Calculated properties

Calculations on Sn3GeSe4 in Pmn2_1 with r²SCAN+rVV10 yield an energy above the hull (EAH) of 55 meV atom⁻¹, a crystal binding energy relative to isolated atoms of 3.52 eV atom⁻¹, a ρ of 5.86 g/cc and an energy of formation including the spin-orbit interaction of -0.356 eV atom⁻¹.